When TiSnPtSe6 [P3m1] is calculated with rSCAN (remark: doubtful: it includes the strain energy of another functional's geometry), the heat of formation is -0.70 eV atom⁻¹. When LaY2Ni2CuSi5S [Pmmn] is calculated with r2SCAN meta-GGA, the heat of formation is -1.00 eV atom⁻¹. We ran r²SCAN+rVV10 on CaInP [P4/nmm] and found that its heat of formation is -0.88 eV atom⁻¹. When AgBiBr4 [P2/m] is calculated with r²SCAN+rVV10, the heat of formation is -0.67 eV atom⁻¹. When karrooite (MgTi2O5) [Cmcm] is calculated with MACE-MPA-0 (a learned potential that was trained on PBE), at its own relaxed structure and not DFT's, the heat of formation is -2.94 eV atom⁻¹. Experimentally, it has a formation enthalpy of -2509.3 kJ/mol (298 K, solution calorimetry). When CaFeRuGe2 [I-4m2] is calculated with r2SCAN meta-GGA, the heat of formation is -0.44 eV atom⁻¹. We ran r²SCAN+rVV10 on Bi2InSe4Cl [C2/m] and found that its heat of formation is -0.66 eV atom⁻¹. When GeB4O7 [Pmn21] is calculated with HSE06 hybrid DFT, the heat of formation is -2.24 eV atom⁻¹. When Zr2CoGe [P21/m] is calculated with TM (remark: doubtful: it includes the strain energy of another functional's geometry), the heat of formation is -0.66 eV atom⁻¹. When Ra3MnPaS6 [R-3c] is calculated with r²SCAN+rVV10, the heat of formation is -2.06 eV atom⁻¹. When CrFe2Zn [Cmmm] is calculated with r2SCAN meta-GGA, the heat of formation is 0.16 eV atom⁻¹. When Sr16ZnCr7Sb8O48 [I4/m] is calculated with r²SCAN+U, the heat of formation is -2.58 eV atom⁻¹.